crystal	symmetry	case	method	remark	result
IrAl<sub>2</sub>Si<sub>2</sub>	C2/m	-	DFT-r2SCAN	-	density 6.49 g/cm³; cohesive energy 5.13 eV/atom; states at Fermi level 0.14 per eV per atom
wurtz-kesterite Cu<sub>2</sub>ZnSiS<sub>4</sub>	-	Co<sub>Zn</sub>	r2SCAN with HSE06 band edges	Its formation energy is below zero at every Fermi level, so either the crystal takes up this defect in bulk, or a competing phase that would limit it isn't listed	zero phonon line (hole capture at charge -1) 1.95 eV; relaxation energy (hole capture at charge -1) 0.19 eV; mean phonon energy (hole capture at charge -1) 33 meV; lower bound on the Huang Rhys factor (hole capture at charge -1) 5.8; classical barrier to nonradiative capture (hole capture at charge -1) 4.07 eV; emission peak if radiative (hole capture at charge -1) 1.76 eV
Mn<sub>3</sub>Co<sub>4</sub>Al	Cmmm	(001) in-plane biaxial strain of +1.5%	PBEsol+DMFT	-	largest lasting moment of a d shell in the paramagnet 3.199 μB; largest instantaneous moment of a d shell 3.434 μB
BeTa<sub>4</sub>Se<sub>8</sub>	F-43m	-	r2SCAN+rVV10	-	computed band gap 0.1 eV
Ba<sub>2</sub>GaTiTe<sub>5</sub>	Cmc2<sub>1</sub>	-	DFT-HSE06	-	computed band gap 1.1 eV
C<sub>10</sub>H<sub>11</sub>N<sub>3</sub>O<sub>2</sub>S	Cc	-	r2SCAN+rVV10	-	mean Bader basin volume (C) 9.2 Å³; mean Bader basin volume (H) 5.1 Å³; mean Bader basin volume (O) 17.3 Å³; mean Bader basin volume (N) 13.7 Å³; mean Bader basin volume (S) 27.3 Å³
Ca<sub>2</sub>CoRu<sub>3</sub>Ge<sub>4</sub>	P-4m2	-	DFT-r2SCAN	-	bulk modulus 107 GPa
C<sub>8</sub>H<sub>5</sub>BrO<sub>3</sub>	P2<sub>1</sub>/c	-	DFT-HSE06	-	computed band gap 3.1 eV
Cd<sub>4</sub>SeS<sub>3</sub>	Pmn2<sub>1</sub>	-	r2SCAN+rVV10 and r2SCAN	-	mean longitudinal polar phonon 34 meV
Fm-3m NiSi<sub>2</sub>(111)/P2<sub>1</sub>/c NdPO<sub>4</sub>(010)	-	-	r2SCAN+rVV10	-	shortest distance across 1.79 Å; interface dipole 0.66 eV
wurtzite MnTe	P63mc	(11-20) surface, 6.6 Å film	DFT-r2SCAN	not the ground state	surface electron affinity 4.2 eV
a-As<sub>30</sub>Te<sub>56</sub>Se<sub>14</sub>	-	-	r2SCAN with HSE06's shift	a learned potential made the glass; this method failed a lab check: Tauc gap, between like materials	computed Tauc gap 0.651 eV
Pd8Cu2Al	C2/m	-	DFT-r2SCAN	-	resistivity times mean free path along worst axis 17.0 ×10⁻¹⁶ Ω m²
NaAlP<sub>2</sub>Se<sub>6</sub>	C2	two-dimensional structure, 3 layers thick	MACE-MPA-0+D3(BJ) (machine-learned potential)	-	cleavage energy 0.3 J/m²
TlLi<sub>2</sub>BiCl<sub>6</sub>	R-3	P = 2 GPa	GLLB-SC	-	hole mass (harmonic mean over directions) 0.744 m_e
CaIrGeSi<sub>2</sub>	I4mm	-	DFT-r2SCAN	-	quadrupole coupling size (Ge) 45.5 MHz; highest NQR line (Ge) 7.59 MHz; field gradient Vzz (Si) 6.47 ×10²¹ V/m²
Ba<sub>5</sub>Ga<sub>5</sub>Sn	P-6m2	-	DFT-r2SCAN	-	unscreened plasma energy of free electrons 2.44 eV; least unscreened plasma energy over polarisations 2.17 eV; lowest plasmon 9.91 eV; sunlight absorbed by an opaque piece 50 %; daylight through a 10 nm film 26 %; width of hyperbolic range 0.00 eV
MgRu<sub>2</sub>O<sub>6</sub>	P-31m	-	DFT-r2SCAN	-	mean electron mass 2.10 electron masses
YCoC	P4<sub>2</sub>/mmc	(001) surface plane, outermost layer half a layer of CoC, subsurface Y	DFT-r2SCAN	-	tensile surface stress averaged over directions 0.3 N/m
Mg<sub>2</sub>GaPN<sub>4</sub>	Pmn2<sub>1</sub>	Co<sub>Mg</sub>	r2SCAN with HSE06 band edges	-	zero phonon line (electron capture at charge +1) 2.85 eV; relaxation energy (electron capture at charge +1) 0.52 eV; mean phonon energy (electron capture at charge +1) 86 meV; lower bound on the Huang Rhys factor (electron capture at charge +1) 6.0; classical barrier to nonradiative capture (electron capture at charge +1) 2.64 eV; emission peak if radiative (electron capture at charge +1) 2.34 eV
HgZnSe2	R3m	-	HSE12s	-	computed smallest direct gap 0.712 eV
Sc<sub>2</sub>ZrAg	Fm-3m	-	DFT (LDA)	-	net moment 0.5 μB per atom
V<sub>2</sub>NbFe	P4/mmm	-	MACE-MPA-0 (machine-learned potential)	-	lowest optical phonon at the zone centre (negative if imaginary) 126.8 cm⁻¹
La<sub>12</sub>Rh<sub>6</sub>Sn	Im-3	-	DFT-r2SCAN	-	electrons per atom (filled shells, Sn 5s) 1.5; band centre from the Fermi level (filled shells, Sn 5s) -6.95 eV; electrons per atom (filled shells, Sn 5p) 3.1; band centre from the Fermi level (filled shells, Sn 5p) -1.56 eV